{"compound": "Mg4As2Te", "space_group": "Fd-3m, no. 227", "system": "(311) facet", "method": "DFT (r2SCAN)", "remark": "perhaps lowered by a distortion", "E_surf [J m-2]": 0.68}
{"compound": "C10H14Cu2I2N4Se2", "space_group": "P2_1/c, no. 14", "method": "r2SCAN+rVV10", "depth of the monolayer conduction band minimum below the vacuum level [eV]": 0.57, "monolayer thickness excluding van der Waals radii [Å]": 10.63, "bulk interlayer spacing [Å]": 9.54, "shortest interlayer contact [Å]": 2.47}
{"compound": "Pnnm Zr2Se(100) on F-43m ZnS(110)", "method": "r2SCAN+rVV10", "d_min (film–substrate) [Å]": 2.52, "interfacial dipole shift [eV]": -0.501}
{"compound": "MoIr7", "space_group": "Fm-3m", "method": "HSEsol", "Poisson's ratio (Hill)": 0.225, "longitudinal sound velocity v_l (polycrystalline) [km/s]": 6.023, "v_t (polycrystal) [km/s]": 3.589, "elastic Debye temperature θ_D [K]": 492.7}
{"compound": "Li16Nb2ON8", "space_group": "R-3", "method": "DFT (r2SCAN)", "phonon contribution to the Helmholtz free energy (T = 50 K) [meV atom⁻¹]": 79, "phonon contribution to the Helmholtz free energy (T = 100 K) [meV atom⁻¹]": 78, "phonon contribution to the Helmholtz free energy (T = 200 K) [meV atom⁻¹]": 74, "phonon contribution to the Helmholtz free energy (T = 298 K) [meV atom⁻¹]": 63, "phonon contribution to the Helmholtz free energy (T = 600 K) [meV atom⁻¹]": -4, "phonon contribution to the Helmholtz free energy (T = 1000 K) [meV atom⁻¹]": -147}
{"compound": "SrCaYRuO6", "space_group": "Pc, no. 7", "method": "hybrid DFT (HSE06)", "calculated direct band gap [eV]": 2.82}
{"compound": "In7Pb2", "space_group": "P-31m, no. 162", "method": "HSE12s", "lowest zone-centre optic mode frequency (negative when imaginary) [cm⁻¹]": 27.48}
{"compound": "trigonal CaMg2Sb2(10-11) on an orthorhombic TaVO5(100) substrate", "method": "r2SCAN+rVV10", "interfacial work of separation [J m-2]": 0.61, "d_min (film–substrate) [Å]": 1.97}
{"compound": "ZnMoF6", "space_group": "R-3", "method": "r2SCAN+U", "Zn phonon band center [cm⁻¹]": 183, "Mo phonon band center [cm⁻¹]": 261, "F phonon band center [cm⁻¹]": 282}
{"compound": "AgBi2SbS5", "space_group": "Cmc2_1, no. 36", "method": "r2SCAN+rVV10", "⟨q_Bader⟩(Ag) [e]": 0.43, "⟨q_Bader⟩(Bi) [e]": 1.33, "⟨q_Bader⟩(Sb) [e]": 1.22, "⟨q_Bader⟩(S) [e]": -0.86}
{"compound": "LiScS2", "space_group": "R-3m", "system": "at 300 K", "method": "DFT (r2SCAN)", "ω at 50% κ_ph accumulation [cm⁻¹]": 111, "ω at 90% κ_ph accumulation [cm⁻¹]": 276}
{"compound": "tungstenite (WS2)", "space_group": "P6_3/mmc, no. 194", "system": "nearest-neighbor C_S–Re_W pair", "method": "hybrid DFT (HSE06)", "remark": "the donor level of Re_W is probably too deep", "binding energy (C_S^-1 + Re_W^+1 -> (C_S–Re_W)^0, positive if bound) [eV]": 0.73, "binding energy (C_S^-1 + Re_W^0 -> (C_S–Re_W)^-1, positive if bound) [eV]": 0.88}
{"compound": "Ba2Pt6SiAs", "space_group": "R-3m, no. 166", "method": "DFT (r2SCAN)", "shear modulus G [GPa]": 33.2, "modulus of elasticity in tension [GPa]": 91.2, "Poisson's ratio ν": 0.38, "ρ [g/cm^3]": 12.1, "B [GPa]": 122, "elastic anisotropy (universal index)": 0.87}
{"compound": "Co4PdNi", "space_group": "Amm2, no. 38", "method": "DFT (r2SCAN)", "density of states within about 0.2 eV of the Fermi energy [states/eV per atom]": 0.873, "spin polarization near the Fermi level [%]": -69.16, "largest atomic spin magnetic moment [μB]": 1.949}
{"compound": "V6IrSb", "space_group": "Pm-3, no. 200", "method": "DFT (r2SCAN)", "bulk modulus [GPa]": 213}
{"compound": "rhombohedral BaTiO3", "space_group": "R3m, no. 160", "system": "Ni_Ba defect", "method": "r2SCAN with HSE06 band edges", "(+2/+1) CTL below the CBM [eV]": 3.20, "(+1/0) CTL above the VBM [eV]": 1.86, "(+1/0) CTL below the CBM [eV]": 2.10, "(0/-1) CTL above the VBM [eV]": 3.04, "(0/-1) CTL below the CBM [eV]": 0.92}
{"compound": "orthorhombic perovskite TmFeO3", "system": "(001) facet, outermost layer O, subsurface 2 O and Tm, from the bulk band edges", "method": "r2SCAN+U", "remark": "4f levels left out", "surface EA [eV]": 2.85}
{"compound": "Sr2In2Bi2P", "space_group": "C2/m, no. 12", "method": "r2SCAN+rVV10", "avg. Im ε_inter for λ from 800 to 2500 nm": 17}
{"compound": "TiPd5Si", "space_group": "P4/mmm, no. 123", "method": "DFT (LDA)", "remark": "doubtful: it includes the strain energy of another functional's geometry", "formation energy per atom [eV atom⁻¹]": -0.72}
{"compound": "ScNi4Sn", "space_group": "F-43m, no. 216", "method": "DFT (r2SCAN)", "calculated energy band gap [eV]": 0.00}
{"compound": "SnSiSe3", "space_group": "P21/c", "system": "Si vacancy, in the growth that favours it most", "method": "r2SCAN+rVV10 with HSE06 band edges", "remark": "further charges may be stable", "formation energy at the VBM for charge state -4 [eV]": 5.75}
{"compound": "monoclinic Ba2BiTaO6", "system": "+2% uniaxial strain along [001]", "method": "DFT-PBEsol", "lowest zone-centre optic mode frequency (negative when imaginary) [cm⁻¹]": 61.20, "average electronic part of the relative permittivity": 5.710, "zero-frequency electronic refractive index (directional average)": 2.390}
{"compound": "ordered CdTe0.75S0.25", "space_group": "Pmm2, no. 25", "method": "HSE06+SOC", "intrinsic a-axis thermopower at 600 K [uV/K]": -254, "intrinsic a-axis thermopower at 900 K [uV/K]": -194, "Seebeck tensor component S_bb at 600 K without doping [uV/K]": -964, "Seebeck tensor component S_bb at 900 K without doping [uV/K]": -647, "thermopower S (undoped, c direction, 600 K) [uV/K]": -765, "thermopower S (undoped, c direction, 900 K) [uV/K]": -505}
{"compound": "Pt2CuSi4", "space_group": "Cc", "method": "DFT (r2SCAN)", "N(E_F) [per eV per atom]": 0.23}
{"compound": "Mn3FeCo2Ni6", "space_group": "Pmm2", "method": "MEAM (force field)", "mean atomic volume [Å3/atom]": 11.4}
{"compound": "SnIrS4", "space_group": "P-1, no. 2", "method": "r2SCAN+rVV10", "ρ [g/cm^3]": 5.83, "energy relative to competing phases [meV atom⁻¹]": 85, "cohesive energy per atom [eV atom⁻¹]": 4.34}
{"compound": "MgZrTc4", "space_group": "P6_3mc, no. 186", "method": "DFT (r2SCAN)", "net magnetic moment μ [μB per atom]": 0.00}
{"compound": "cubic VRh3(110) on a cubic GaP(110) substrate", "method": "r2SCAN+rVV10", "remark": "this method failed a lab check: work of separation", "interfacial work of separation [J m-2]": 3.66}
{"compound": "NaSbSe3", "space_group": "C2/m, no. 12", "method": "DFT (r2SCAN)", "mean atomic volume [Å3/atom]": 30.2}
{"compound": "Ag4Sn3Se8", "space_group": "R-3m, no. 166", "system": "(11-26) facet", "method": "r2SCAN+rVV10", "E_surf [J m-2]": 0.48}
{"compound": "Ag3Mg2(PO4)3", "space_group": "C2/c", "method": "hybrid DFT (HSE06)", "max. abs. magnetic moment per Ag atom (within atomic spheres) [μB]": 0.52, "max. abs. magnetic moment per O atom (within atomic spheres) [μB]": 0.10}
{"compound": "BaPdCdGa", "space_group": "R3m", "system": "-2% uniaxial strain along [0001]", "method": "DFT (r2SCAN)", "lowest zone-centre optic mode frequency (negative when imaginary) [cm⁻¹]": 64.58}